Task: estimate the DFT (r2SCAN) result for amorphous Fe76Si13B11 (remark: a learned potential made the glass).
Answer: material density 7.008 g cm⁻³, mean coordination number ⟨r⟩ 12.231, mean bond distance 2.513 Å and E_form -0.033 eV atom⁻¹

Q: What does hybrid DFT (HSE06) give for tetragonal Ca2La2In2N (space group I4/mmm)?
A: The D_calc is 4.74 g cm⁻³ and the energy relative to competing phases is 190 meV/atom.

Task: estimate the r2SCAN+rVV10 result for amorphous Si–Te (45 at.% Si and 55 at.% Te) (remark: a learned potential made the glass).
Answer: material density 4.16 g cm⁻³

Task: estimate the r2SCAN+rVV10 result for Zr2CuSi2AsTe (space group P4/nmm).
Answer: D_calc 6.38 g cm⁻³, crystal binding energy relative to isolated atoms 5.25 eV atom⁻¹ and density of states at the Fermi level 0.182 per eV per atom